According to PET-OMat, quasi-harmonic to first order, at constant pressure (on a structure that the potential relaxed and DFT didn't), orthorhombic CrAsO4 in Cmmm has a MLIP-predicted specific heat at constant pressure at room temperature of 108.0 J/(mol K). Experimentally, CrAsO4 (phase not stated) has a heat capacity of 119.1 J/(mol K) (298.15 K).
At the PBEsol, quasi-harmonic to first order, at constant pressure, with the electrons' part, if any level, rhombohedral Al6Hf7 in R-3m shows a molar heat capacity Cp at room temperature using the PBEsol functional of 308 J/(mol K).
According to PBEsol, harmonic, at constant volume, tetragonal InS in P4_2/m (element: In) has a constant-volume heat capacity at 298 K (PBEsol, harmonic approximation) of 46.4 J/(mol K). In experiments on InS (Pnnm), the heat capacity is 48.1 J/(mol K) (298 K).
According to PET-OMAD-S (machine-learned potential), rhombohedral InAgSe2 in R-3m has a wavenumber of the lowest-lying optical phonon at the Brillouin zone centre (negative if imaginary) of 64.20 cm^-1, a mean coefficient of linear thermal expansion at room temperature of 19.73 10⁻⁶/K, a macroscopic Grüneisen parameter at room temperature of 2.175, a Cp at room temperature of 101.44 J/(mol K) and an entropy at 298.15 K of 181.48 J/(mol K). As measured, InAgSe2 (I-42d) has a linear thermal expansion coefficient of 1.9 10⁻⁶/K (300 K).
At the PET-OMAD-S (machine-learned potential) level, rock-salt RbBr in Fm-3m shows a mean coefficient of linear thermal expansion at room temperature of 43.09 10⁻⁶/K, a macroscopic Grüneisen parameter at room temperature of 1.655, a Cp at room temperature of 52.58 J/(mol K) and an entropy at 298.15 K of 108.78 J/(mol K). In the lab, it shows a linear thermal expansion coefficient of 38 10⁻⁶/K (NaCl type), a Grüneisen parameter of 1.43 (NaCl structure, 298 K, thermal expansion data), a heat capacity of 51.4 J/(mol K) (283 K) and a standard entropy of 109.9 J/(mol K) (298.15 K).
According to DFT-LDA, tetragonal ordered CaSe0.5S0.5 in P4/mmm has a mean coefficient of linear thermal expansion at room temperature of 13.40 10⁻⁶/K, a macroscopic Grüneisen parameter at room temperature of 1.479, a Cp at room temperature of 47.46 J/(mol K) and an entropy at 298.15 K of 61.20 J/(mol K).
At the PET-OMAD-S (machine-learned potential) level, YTlSe2 in R-3m shows an entropy at 298.15 K of 185.04 J/(mol K).
According to a learned potential, harmonic, at constant volume, on a structure that the potential relaxed and DFT didn't, rhombohedral ordered K0.25Na0.75CaBO3 in R3 has a constant-volume heat capacity CV at 298 K (MLIP, harmonic approximation) of 103.8 J/(mol K).
At the a learned potential, harmonic, at constant volume, on a structure that the potential relaxed and DFT didn't level, KNa2B3O6 in Cc (element: Na) shows a constant-volume heat capacity CV at 298 K (MLIP, harmonic approximation) of 193 J/(mol K).
According to DFT (PBEsol), tetragonal NbTiC2 in P4/mmm has a mean coefficient of linear thermal expansion at room temperature of 5.470 10⁻⁶/K, a macroscopic Grüneisen parameter at room temperature of 1.712, a Cp at room temperature of 72.28 J/(mol K) and an entropy at 298.15 K of 58.48 J/(mol K).
At the PET-OMAD-S (machine-learned potential) level, C49 TiSi2 in Cmcm shows a wavenumber of the lowest-lying optical phonon at the Brillouin zone centre (negative if imaginary) of 195.0 cm^-1, a mean coefficient of linear thermal expansion at room temperature of 9.521 10⁻⁶/K, a macroscopic Grüneisen parameter at room temperature of 1.466, a Cp at room temperature of 64.47 J/(mol K) and an entropy at 298.15 K of 60.96 J/(mol K). Experiment gives TiSi2 (C49, Cmcm) a linear thermal expansion coefficient of 10.9 10⁻⁶/K (343 to 643 K, from film stress on Si and sapphire substrates, substrate curvature). Experiment gives TiSi2 (Fddd) a heat capacity of 65.5 J/(mol K) (298.15 K) and a standard entropy of 61.1 J/(mol K) (298.15 K).
According to DFT (PBEsol), CaAl2Si2-type Cd2BaAs2 has a wavenumber of the lowest-lying optical phonon at the Brillouin zone centre (negative if imaginary) of 54.91 cm^-1, a mean coefficient of linear thermal expansion at room temperature of 14.25 10⁻⁶/K, an α⊥c(300 K) of 11.95 10⁻⁶/K, a c-axis coefficient of thermal expansion (CTE) at room temperature of 18.86 10⁻⁶/K, a macroscopic Grüneisen parameter at room temperature of 1.464 and a Cp at room temperature of 123.55 J/(mol K).